{"compound": "Cs4BaF6", "space_group": "R-3c, no. 167", "method": "r2SCAN + spin-orbit coupling", "VB spin splitting [meV]": 0.00, "spin-splitting parameter α of the valence band [eV Å]": 0.00, "spin splitting ΔCB [meV]": 0.00, "spin-splitting coefficient αCB [eV Å]": 0.00}
{"compound": "AgPbSF", "space_group": "P4/nmm, no. 129", "method": "r2SCAN + spin-orbit coupling", "VB spin splitting [meV]": 0.00, "spin-splitting parameter α of the valence band [eV Å]": 0.00, "spin splitting ΔCB [meV]": 0.00, "spin-splitting coefficient αCB [eV Å]": 0.00}
{"compound": "LiAg2CuBr4", "space_group": "Pmn21", "method": "r2SCAN + spin-orbit coupling", "VB spin splitting [meV]": 0.00, "spin splitting ΔCB [meV]": 0.00}
{"compound": "Cu5PSe4Cl2", "space_group": "Amm2", "method": "r2SCAN + spin-orbit coupling", "VB spin splitting [meV]": 8, "spin-splitting parameter α of the valence band [eV Å]": 0.08, "spin splitting ΔCB [meV]": 0.00, "spin-splitting coefficient αCB [eV Å]": 0.06}